Calculations on Ba2S3 (I41md) with MACE-MPA-0 (machine-learned potential) yield a unit cell volume (Z = 4) of 600.1 Å³. Calculations on monoclinic TaTiW2 (P2/m) with PBEsol yield a unit cell volume of 64.38 Å³ and a number of atoms in the cell of 4. Calculations on tetragonal BaRh2Pb2 (I4/mmm) with r²SCAN yield a unit cell volume (10 atoms) of 256.9 Å³. With rev-vdW-DF2, we obtain for monoclinic HfTaPtS6 (Cm) (remark: doubtful: it relaxed to a cell whose proportions differ from the given one's by over 8%) a unit cell volume of 361.9 Å³ and a number of atoms in the cell of 18. With MACE-MPA-0 (machine-learned potential), we obtain for BeAg2SnO4 (I-4) a unit cell volume (16 atoms) of 215.8 Å³. With r²SCAN, we obtain for monoclinic Ca2CuIn (Cm) a unit cell volume of 1656 Å³ and a number of formula units Z of 16. With MACE-MPA-0 (machine-learned potential), we obtain for HfZrSi2O8 (I-4m2) a unit cell volume of 268.3 Å³ and a number of atoms in the cell of 24. With PBEsol, we obtain for triclinic LiZnBO3 (P-1) a unit cell volume of 119.2 Å³, a number of atoms in the cell of 12 and a volume per atom of 9.932 Å³. With HISS, we obtain for tetragonal Ti4RuPd (P4/mmm) a unit cell volume (Z = 1) of 91.91 Å³. With HSE06, we obtain for Co2Ni3 (C2/m) (remark: doubtful: the cell isn't fully relaxed) a unit cell volume (10 atoms) of 115.5 Å³ and a volume per atom of 11.55 Å³. With PBEsol, we obtain for tetragonal Mn2B (I4/mcm) a unit cell volume of 102.0 Å³, a number of atoms in the cell of 12 and a volume per atom of 8.498 Å³. With MS2, we obtain for hexagonal Cu2TeSe (P-6m2) a unit cell volume of 72.09 Å³ and a number of formula units Z of 1. Calculations on tetragonal Si5GeN8 (I-4) with PET-OMat-S+D3(BJ) (machine-learned potential) yield a unit cell volume of 276.6 Å³ and a number of formula units Z of 2. With PBEsol, we obtain for trigonal In5AlP5As (P3m1) a unit cell volume of 299.3 Å³, a number of formula units Z of 1 and a volume per atom of 24.95 Å³. Calculations on orthorhombic ZnHF (Pmn21) with r²SCAN yield a unit cell volume of 59.60 Å³ and a number of formula units Z of 2. With r²SCAN, we obtain for powellite (CaMoO4) a unit cell volume of 312.4 Å³ and a number of atoms in the cell of 24. Calculations on orthorhombic YPd (Cmcm) with r²SCAN yield a unit cell volume of 178.4 Å³ and a number of formula units Z of 4. With PBE, we obtain for Ti3NbAl2C2 (P3m1) a unit cell volume of 113.1 Å³, a number of formula units Z of 1 and a volume per atom of 14.13 Å³. Calculations on chalcopyrite CdSiAs2 (I-42d) with PBE0 yield a unit cell volume (16 atoms) of 382.7 Å³. With r²SCAN, we obtain for tetragonal HfTi3Fe2 (P4/mmm) a unit cell volume of 92.28 Å³ and a number of formula units Z of 1. Calculations on ZnWSe4 (Cc) with PET-OMAD-S (machine-learned potential) yield a unit cell volume (48 atoms) of 1068 Å³. Calculations on orthorhombic P3N3F6 (Pnma) with r2SCAN+rVV10 yield a unit cell volume of 663.4 Å³ and a number of atoms in the cell of 48. Calculations on cubic Cd4TeSe3 (P-43m) with PBEsol+D3 yield a unit cell volume of 231.6 Å³ and a number of formula units Z of 1. Calculations on tetragonal CaMgZn2Ga (I-4m2) with HSE06 yield a unit cell volume (Z = 2) of 209.5 Å³.